{"compound": "Ca2Fe2Si2C", "space_group": "#12", "method": "r²SCAN", "remark": "The state that began with all its spins parallel has lost its moments, and lies 14 meV per spin above this order in r2SCAN, which is far less than parallel spins do in the model. So its spins don't follow the model, and none of these values can be relied on", "mean local plus induced spin moment per Fe atom [Bohr magnetons]": 1.01}
{"compound": "BaFe(BO3)2", "space_group": "#2", "method": "r2SCAN+U", "mean local plus induced spin moment per Fe atom [Bohr magnetons]": 4}
{"compound": "lanthanum chromate(V)", "space_group": "#141", "method": "r2SCAN+U", "mean local plus induced spin moment per Cr atom [Bohr magnetons]": 1}
{"compound": "NiCo2FeSe6", "space_group": "R3", "method": "r²SCAN", "mean local plus induced spin moment per Fe atom [Bohr magnetons]": 2.26}
{"compound": "SrCuV2O7", "space_group": "#62", "method": "r2SCAN+U", "mean local plus induced spin moment per Cu atom [Bohr magnetons]": 1}
{"compound": "CaAlOsO6", "space_group": "#163", "method": "r²SCAN", "mean local plus induced spin moment per Os atom [Bohr magnetons]": 0.99}
{"compound": "Cu2FeSiS4", "space_group": "#31", "method": "r²SCAN", "mean local plus induced spin moment per Fe atom [Bohr magnetons]": 4}
{"compound": "Y3Co2Sn4", "space_group": "#12", "method": "r²SCAN", "mean local plus induced spin moment per Co atom [Bohr magnetons]": 1.37}
{"compound": "Zr6CrSi2", "space_group": "P-62m", "method": "r²SCAN", "remark": "With all its spins parallel, the crystal lies 6.9 meV per spin above this order in r2SCAN, which is far less than in the model. So its spins don't follow the model, and none of these values can be relied on", "mean local plus induced spin moment per Cr atom [Bohr magnetons]": 1.68}
{"compound": "CrSbO5", "space_group": "#15", "method": "r2SCAN+U", "mean local plus induced spin moment per Cr atom [Bohr magnetons]": 1}
{"compound": "double perovskite NaLaFeWO6", "method": "r2SCAN+U", "mean local plus induced spin moment per Fe atom [Bohr magnetons]": 4}
{"compound": "Y2TiAl3", "space_group": "#166", "method": "r²SCAN", "remark": "The state that began with all its spins parallel has lost its moments, and lies 22 meV per spin above this order in r2SCAN, which is far less than parallel spins do in the model. So its spins don't follow the model, and none of these values can be relied on", "mean local plus induced spin moment per Ti atom [Bohr magnetons]": 0.65}